Task: estimate the r²SCAN result for A15 Nb3Ge in Pm-3n.
Answer: mass density 8.56 g/cc, formation energy ΔEcp relative to the most competing phases 50 meV/atom, crystal binding energy relative to isolated atoms 6.13 eV atom⁻¹ and DOS at the Fermi level 1.34 per eV per atom
Experimentally, Nb3Ge (Pm-3n) has a density of 8.47 g/cm³ (β-W type, X-ray density).

Q: What does PBE give for Pd9In in Amm2?
A: The mass density is 11.27 g/cc, the formation energy ΔEcp relative to the most competing phases is 28 meV/atom, the crystal binding energy relative to isolated atoms is 3.73 eV atom⁻¹ and the DOS at the Fermi level is 2.06 per eV per atom.

Q: What does r²SCAN give for orthorhombic CdAlSbTe in Pca2₁, No. 29?
A: The formation enthalpy is -0.41 eV atom⁻¹.

Task: estimate the PBE result for hexagonal LiMg₇ in P-6m2, No. 187.
Answer: density of electronic states g(E) within roughly 0.4 eV on either side of the Fermi level 0.373 states/eV per atom

Task: estimate the EAM (force field) result for tetragonal TiCuAl₂ in P4/mmm, No. 123 (remark: doubtful: it relaxed to a cell whose proportions differ from the given one's by over 8%).
Answer: atomic volume 15.8 Å³/atom

Task: estimate the HSE06@PBE result for trigonal MgSiN₂ in P3m1, No. 156.
Answer: calculated E_gap 2.99 eV
Experiment gives MgSiN2 (Pna21) a band gap of 5.6 eV (X-ray emission and absorption).

Q: What does r²SCAN give for rhombohedral Sr₂N in R-3m, No. 166?
A: The density of electronic states g(E) within roughly 0.2 eV on either side of the Fermi level is 0.293 states/eV per atom and the avg. Fermi velocity vF is 5.058 10⁵ m/s.

Q: What does PBEsol give for cubic Laves phase ZrV₂?
A: The density of electronic states g(E) within roughly 0.2 eV on either side of the Fermi level is 1.868 states/eV per atom, the ħω_p (directional average) is 4.197 eV and the direction-averaged ρλ is 7.608 10⁻¹⁶ Ω m².

Task: estimate the r2SCAN+U result for cubic Rb₂GaCrCl₆ in Fm-3m, No. 225.
Answer: maximum local moment m_max 2.87 μ_B, Js 0.00 T and E(lowest non-FM order) − E(FM) -19 meV per magnetic atom

Q: What does r2SCAN+rVV10 give for orthorhombic La₃P₂ in Immm, No. 71 (remark: the magnetic order is undecided)?
A: The net magnetization is 0.06 μB per atom.

Q: What does phonons alone in PBEsol, at 300 K give for MgPd2Al in Fm-3m?
A: The electron MFP at 300 K is 17.6 nm.

Task: estimate the r²SCAN result for rhombohedral Na₂Th₂P₃F in R3m, No. 160.
Answer: net magnetization 0.00 μB per atom